DFT results

Compound & Space group & System & Method & Remark & Result \\
\hline
Sc$_2$Mg$_3$Ni$_2$ & Cmmm & - & r2SCAN & - & heat of formation -0.27 eV per atom \\
ordered CsSb$_{0.5}$As$_{0.5}$ & Imm2 & - & r²SCAN+rVV10 & - & calculated bandgap 0.11 eV \\
Na$_3$NpO$_4$ & Fmmm & - & r2SCAN & - & F$_{vib}$ including zero-point energy at 50 K 51 meV atom⁻¹; F$_{vib}$ including zero-point energy at 100 K 49 meV atom⁻¹; F$_{vib}$ including zero-point energy at 200 K 38 meV atom⁻¹; F$_{vib}$ including zero-point energy at 298 K 18 meV atom⁻¹; F$_{vib}$ including zero-point energy at 600 K -84 meV atom⁻¹; F$_{vib}$ including zero-point energy at 1000 K -275 meV atom⁻¹ \\
HgCu$_2$SbS$_4$ & I-42m & - & r2SCAN & doubtful: the average over energy may be far from the value at the Fermi level itself, and can even change the other way & DOS within ~0.4 eV of E$_F$ 0.308 states/eV per atom \\
tetragonal scheelite bismuth vanadium tetraoxide & - & -2% axial strain in the [001] direction & PBEsol & - & orientationally averaged effective hole mass (harmonic average) 1.096 m_e; strain-induced change in total energy 1.983 meV atom⁻¹; longitudinal stress in uniaxial tension (+) or compression (−) -2.542 GPa \\
Na$_4$H$_3$Cl & R-3m & - & r2SCAN & - & Bader volume averaged over Na sites 9.9 Å3; Bader volume averaged over H sites 19.8 Å3; Bader volume averaged over Cl sites 30.9 Å3 \\
In$_2$Ga$_2$SSe$_3$ & Pm & ε$_{biax}$ = -2% in the (001) plane & r²SCAN+D3(BJ) & - & lattice parameter along the a axis 6.531 angstrom; unit-cell parameter b 3.742 angstrom; c-axis length 8.610 angstrom; ρ$_{calc}$ 5.200 g/cm^3; mean NN distance 2.440 angstrom; shortest S–neighbor distance in the first coordination shell 2.346 angstrom \\
LiTiF$_4$ & Cmmm & - & r²SCAN+U & - & mean-field transition temperature T$_{MF}$ 8.6 K; Weiss temperature -8.9 K; spin wave (SW) bandwidth W$_{SW}$ 4.4 meV; maximum magnon velocity 2.1 km/s; lowest magnon propagation speed 0.31 km/s \\
Ba$_2$Cu$_3$O$_4$Br$_2$ & I4/mmm & - & r²SCAN+U & - & formation energy relative to the convex hull 0.0 meV atom⁻¹; ρ$_{calc}$ 5.04 g/cm^3 \\
La$_3$Pd$_3$Pt & Imm2 & - & r2SCAN & - & Im ε$_{inter}$ at ħω = 0.5 eV 64; Im ε$_{inter}$ at ħω = 0.75 eV 31; Im ε$_{inter}$ at ħω = 1 eV 20; Im ε$_{inter}$ at ħω = 1.25 eV 17; Im ε$_{inter}$ at ħω = 1.5 eV 15; Im ε$_{inter}$ at ħω = 2 eV 17 \\
Si$_3$Ge$_2$Sn & I-4m2 & - & r2SCAN & - & V/N 23.1 Å^3/atom \\
Ti$_6$C$_3$O$_2$ & C2/m & - & r2SCAN & - & ρλ along the worst axis 24.4 ×10⁻¹⁶ Ω m² \\
VCo3 & Pm-3m & - & r2SCAN & - & L* 85; color coordinate a* 3; CIELAB b* 0.00; CIELAB chroma 3 \\
ordered Cd$_{0.8}$Zn$_{0.2}$Te & I-4m2 & - & revTPSS & - & V/N 33.6 Å^3/atom \\
AlGeO$_3$ & P-31m & - & r2SCAN & - & ε$_∞$ 3.30; lowest optical phonon frequency at Γ 202 cm^-1; maximum phonon frequency ω$_{max}$ at Γ (with NAC) 855 cm^-1; mean infrared-active phonon frequency 345 cm^-1 \\
PbCu$_2$F$_6$ & C2/m & - & HSE06 & - & calculated bandgap 4.37 eV \\
MgNb$_3$Ru$_4$ & I4/mmm & - & r2SCAN & - & plasma frequency along the a axis 3.8 eV; c-axis plasma frequency 2.4 eV \\
TiCu$_2$Al & Pm-3m & - & PBEsol & - & DOS within ~0.4 eV of E$_F$ 0.670 states/eV per atom; spin polarisation in the vicinity of the Fermi level 0.09 %; maximum local spin moment 0.812 μ_B; total energy with respect to the Fm-3m-ordered phase 108.3 meV atom⁻¹ \\
MgMn$_4$O$_8$ & C2/m & - & r²SCAN+U & - & formation energy relative to the convex hull 64 meV atom⁻¹; ρ$_{calc}$ 4.61 g/cm^3 \\
AgGa$_2$Al$_9$ & P4/mmm & - & r2SCAN & elastically unstable & elastic constant C$_{11}$ 113 GPa; elastic constant C$_{12}$ 43.5 GPa; elastic constant C$_{13}$ 68.1 GPa; elastic constant C$_{33}$ 157 GPa; elastic constant C$_{44}$ 24.8 GPa; elastic constant C$_{66}$ -38.6 GPa \\
K5La4Si4O16F & I-4 & at 600 K & r2SCAN & - & third-order force as a percentage of the second-order force for classical thermal displacements 22; percent of heat-carrying phonon scattering due to four-phonon processes 14; percentage of κ$_{lat}$ carried by phonon coherences 45 \\
TlPb$_2$NpBr$_8$ & P2/m & - & r²SCAN+U & - & net magnetic moment μ 0.33 Bohr magnetons per atom \\
Na3ScF6 & P21/c & F vacancy, site 4e at 0.15 0.18 0.45, in the growth that favours it most & r²SCAN with HSE06 band edges & - & formation energy ΔE$_f$ with the Fermi level at the center of the bandgap -1.64 eV \\
Y2NiRu3 & R-3m & - & r2SCAN & - & plasma frequency along the a axis 4.1 eV; c-axis plasma frequency 1.5 eV \\
a-SiMgO$_x$ (Si:Mg = 52:48) & - & - & a learned potential & - & volumetric mass density 2.589 g/cm^3; number density n 77.675 atoms/nm³; average coordination number of the cations 4.358 \\
CuGeAsSe & Pca21 & - & HSE06 & - & calculated minimum direct band gap 0.70 eV; calculated SOC-corrected band gap 0.64 eV \\
CaSi(BO$_3$)$_2$ & R-3 & - & r2SCAN & - & CBM effective mass 2.20 m_e \\
BaZnSnS$_4$ & Fdd2 & self-trapped hole polaron & r²SCAN+rVV10 & - & polaron stabilization energy 0.15 eV; E$_t$ − E$_v$ 0.77 eV; strain energy of the distorted lattice 0.62 eV \\
Ag0.25Hf0.75 & P63/mmc & random alloy & r2SCAN & - & V/N 20.9 Å^3/atom \\
MgCd$_2$Te$_3$ & I-4m2 & (001) face & r²SCAN+rVV10 & - & surface energy γ 0.46 J/m2 \\
TiCrGe & Pnma & - & r2SCAN & - & heat of formation -0.44 eV per atom \\
Hg$_2$Cu$_3$ & C2/m & - & r2SCAN & without LO-TO splitting & maximum zone-center phonon frequency (no LO-TO splitting) 192 cm^-1 \\